Crystal	Symmetry	Method	Result
Cs2PbSn2Te4 (cesium lead tin telluride)	C2/m	r²SCAN+rVV10	volume of the unit cell 706.3 Å³; number of formula units Z 2
LiSrAlF6 (lithium strontium aluminum fluoride)	F-43m	r²SCAN0	cell volume V (Z = 4) 424.4 Å³; volume per atom 11.79 Å³
calcite-type ScBO3	-	r2SCAN	volume of the unit cell (hexagonal axes, 30 atoms) 300.6 Å³; volume per atom 10.02 Å³
Sc3P2Bi	P6_3/mmc	PBEsol	unit-cell volume 245.2 Å³; number of formula units Z 2
CdZn3S4 (cadmium zinc sulfide)	R3m	PET-OMAD-S+D3(BJ) (machine-learned potential)	volume of the unit cell (hexagonal axes) 478.5 Å³; number of formula units Z 3
guanajuatite (Bi2Se3)	-	r²SCAN+D4	conventional cell volume 575.2 Å³; number of atoms in the cell 20; volume per atom 28.76 Å³
intermetallic Au2PdIn	I-4m2	PBEsol	volume of the conventional unit cell 136.4 Å³; number of formula units Z 2; volume per atom 17.04 Å³
Cd2Zn2TeSe3	Fmm2	PET-OMat-S (machine-learned potential)	unit cell volume 899.4 Å³; number of formula units Z 4
Ba2ZnTeO6	Fm-3m	PBEsol	conventional cell volume (Z = 4) 533.6 Å³
InBi	P42/mnm	r2SCAN	unit cell volume 325.7 Å³; number of atoms in the cell 8
AuAlBr4 (gold aluminum bromide)	Cmmm	PBE+D3(BJ)	volume of the conventional unit cell (Z = 2) 329.3 Å³
Zr2GeO2	Amm2	r2SCAN	unit-cell volume 430.8 Å³; number of formula units Z 6
WMoN (tungsten molybdenum nitride)	R3m	LDA	unit-cell volume (hexagonal axes) 105.0 Å³; number of atoms in the cell 9
CaCN2	P6_3/mmc	LDA	conventional cell volume (8 atoms) 109.5 Å³
In2GaAlAs4 (indium gallium aluminum arsenide)	Pmm2	PBEsol	unit cell volume 202.9 Å³; number of formula units Z 1; volume per atom 25.37 Å³
intermetallic Al3In	Pm-3m	PBE	unit cell volume 76.71 Å³; number of atoms in the cell 4
Ba2Sr2N2FBr	P2/m	r2SCAN	unit-cell volume 384.6 Å³; number of formula units Z 2
CsCu2Br3 (cesium copper bromide)	Cmcm	MACE-MPA-0 (machine-learned potential)	unit-cell volume (24 atoms) 767.3 Å³; volume per atom 31.97 Å³
CaSn8	P-3m1	r2SCAN	cell volume V (9 atoms) 304.1 Å³
NaAgO2 (sodium silver oxide)	C2/c	r²SCAN+D3(BJ)	volume of the conventional unit cell (Z = 4) 229.9 Å³
SrCaW2O8 (strontium calcium tungsten oxide)	I-4	r2SCAN	unit cell volume 332.1 Å³; number of formula units Z 2
La5AlTe4 (lanthanum aluminum telluride)	I4/m	r²SCAN+rVV10	cell volume V 675.8 Å³; number of formula units Z 2
In2Al3Ga3As8	C2	PBEsol	unit cell volume 774.2 Å³; number of formula units Z 2
RbKPdO2 (rubidium potassium palladium oxide)	Imm2	r2SCAN	cell volume 170.6 Å³; number of formula units Z 2; volume per atom 17.06 Å³
GeHf2N4	P21/m	PET-OMat-S (machine-learned potential)	unit cell volume (14 atoms) 208.8 Å³
C2GeSi7	Imm2	PET-OMat-S (machine-learned potential)	cell volume V 326.2 Å³; number of formula units Z 2
NaMnNO4	Pnma	PBE+U	cell volume 296.5 Å³; number of formula units Z 4
intermetallic Mo2CuAl	P4/mmm	EAM (force field)	conventional cell volume 63.82 Å³; number of formula units Z 1
Hg2Cd5S4Se3	R3m	PBEsol	unit cell volume (hexagonal axes, Z = 3) 1111 Å³
Ca2AgPuO6 (calcium silver plutonium oxide)	C2/m	r²SCAN+U	unit cell volume 290.0 Å³; number of atoms in the cell 20
Zn2SnSSe2	Imm2	r2SCAN	conventional cell volume 249.3 Å³; number of formula units Z 2
Cu2FeInTe4 (copper iron indium telluride)	I-4	r²SCAN+rVV10	unit cell volume 446.1 Å³; number of atoms in the cell 16